Computed values

When Cu2InSe2S (Cc) is calculated with HSE, the formation energy per atom is -0.43 eV per atom.

When copper nickel selenide (CuNi5Se8) (F-43m) is calculated with HSE, the formation energy per atom is -0.31 eV per atom.

When Ag4Au2TaNbS8 (P-4m2) is calculated with AM05, the formation energy per atom is -0.41 eV per atom.

We ran r2SCAN+rVV10 on Pb3CdS2Se2 (R3m) (remark: doubtful: it includes the strain energy of another functional's geometry) and found that its formation energy per atom is -0.69 eV per atom.

When Pb3In2Zn2P4 (P-3m1) is calculated with PET-OMat-S (machine-learned potential), the formation energy per atom is -0.06 eV per atom.

When ordered HgSe0.5Te0.5 (Pmn2_1) is calculated with HSE (remark: doubtful: it includes the strain energy of another functional's geometry), the formation energy per atom is -0.28 eV per atom.

When Mg2Pd3Sn (P-3m1) is calculated with PBEsol+SOC, the formation energy per atom is -0.71 eV per atom.

When lead mercury zinc sulfide (PbHg2ZnS4) (R3m) is calculated with GGA-PBEsol, the formation energy per atom is -0.34 eV per atom.

We ran r²SCAN on strontium copper silver antimonide (Sr2Cu4AgSb3) (P-4m2) and found that its formation energy per atom is -0.47 eV per atom.

When magnesium selenide (MgSe) (P4/nmm) (NM calculation) is calculated with r²SCAN, the formation energy per atom is -1.32 eV per atom. Experimentally, MgSe (rocksalt, Fm-3m) has a formation enthalpy of -1.411 eV/atom (298 K).

When iridium niobium molybdenum telluride (IrNb3Mo2Te8) (P1) is calculated with r2SCAN+rVV10, the formation energy per atom is -0.42 eV per atom.

When CsH6I3 (P-1) is calculated with r2SCAN+rVV10, the formation energy per atom is -0.34 eV per atom.

We ran r²SCAN on the Y-Hf-Zr-Al compound YHfZr7Al3 (Amm2) and found that its formation energy per atom is -0.26 eV per atom.

When bismuth indium niobium oxide (Bi2InNbO7) (Imma) is calculated with HSE, the formation energy per atom is -1.73 eV per atom.

When strontium cobalt germanide (Sr3Co4Ge4) (I-43m) is calculated with r²SCAN, the formation energy per atom is -0.34 eV per atom.

When Al2Co3RhNi2 (Fmmm) is calculated with r²SCAN (remark: doubtful: the cell isn't fully relaxed), the formation energy per atom is -0.32 eV per atom.

When the Ta-Ru-Ni compound Ta2RuNi (P4/mmm) is calculated with RPA@r2SCAN, the formation energy per atom is -0.20 eV per atom.

When the Ca-Pd-Zn compound Ca5Pd4Zn (P4/mmm) is calculated with r²SCAN, the formation energy per atom is -0.58 eV per atom.

We ran r²SCAN on silver rhodium telluride (AgRhTe4) (P2_1/c) and found that its formation energy per atom is -0.26 eV per atom.

When HfTiSe3S (C2) is calculated with HSE (remark: doubtful: it includes the strain energy of another functional's geometry), the formation energy per atom is -1.44 eV per atom.

We ran r2SCAN+rVV10 on K2C4O2S2·2H2O (P2_1/c) and found that its formation energy per atom is -0.83 eV per atom.

We ran r2SCAN+rVV10 on C7H9NO4S (P-1) and found that its formation energy per atom is -0.42 eV per atom.

When Cd2PCl (I-42d) is calculated with r2SCAN+rVV10, the formation energy per atom is -0.57 eV per atom.

We ran r²SCAN on MgTaTeO6 (P-31c) and found that its formation energy per atom is -2.12 eV per atom.